Crystal & Space group & System & Method & Remark & Result \\
\hline
orthorhombic Pt$_2$Pd$_2$La$_3$Ge$_4$ & #71 & - & r2SCAN meta-GGA & - & bulk resistivity times mean free path along the axis where the product is largest 28.0 ×10⁻¹⁶ Ω m² \\
monoclinic AuSrSbSe$_3$ & #11 & - & r²SCAN+rVV10 & - & magnitude of C$_Q$(Sb) 196 MHz; position of the highest-frequency peak in the antimony NQR spectrum 58.5 MHz \\
Er2Au2In & P4/mbm & - & r2SCAN meta-GGA & - & perceptual lightness L* 79; a* coordinate in CIELAB color space 11; C* (CIELAB color) 14 \\
monoclinic TiInNiSe$_3$ & #11 & - & r2SCAN meta-GGA & - & C46 5.2 GPa \\
tetragonal Sn$_5$As$_4$P(110) slab & #139 & t$_{film}$ = 11.3 Å & r2SCAN meta-GGA & doubtful & vacuum work function 4.55 eV \\
monoclinic Be$_2$RbP$_3$O$_{10}$ & #15 & oxygen vacancy (V$_{O}$), 8f position, fractional coordinates 0.2, 0.12, 0.6, synthesis conditions most favouring the defect & r²SCAN with HSE06 band edges & further charges may be stable & formation energy in the +2 charge state with the Fermi level at the valence band maximum -3.01 eV; formation energy in the +1 charge state with the Fermi level at the valence band maximum -0.56 eV; formation energy in the 0 charge state with the Fermi level at the valence band maximum 1.64 eV \\
tetragonal potassium azide (112) deposited on tetragonal barium titanate (100) & - & - & r²SCAN+rVV10 with HSE06 band edges & - & VBO (KN$_3$ relative to BaTiO$_3$) 0.66 eV; CBO (KN$_3$ relative to BaTiO$_3$) 2.90 eV \\
titanium gate electrode on silica & - & - & r²SCAN with HSE06 band edges & a learned potential made the glass; doubtful & φ$_{Bp}$ 5.50 eV \\
ilmenite-type SnMgO$_3$(01$\bar{1}$2) slab & #148 & terminated by 2 O, with MgSn beneath, from the bulk band edges & HSE06 hybrid DFT & - & surface ionization potential 7.62 eV \\
orthorhombic silicon disulfide (010) on a titanium dioxide (112) [I4$_1$/amd] substrate & - & - & r²SCAN+rVV10 & - & work of separation per unit area 0.26 J/m^2; shortest interatomic distance across the interface 2.95 Å; interface dipole Δ -0.50 eV \\
CeAg2TlBr6 & R3 & - & r²SCAN+U & - & nearest-neighbour bond length d(Ag–Br) 2.87 Å; nearest-neighbour bond length d(Ce–Br) 2.93 Å; nearest-neighbour bond length d(Tl–Br) 3.24 Å \\
orthorhombic Ag$_2$Cu & #69 & - & SOGGA & - & calculated band gap 0.00 eV \\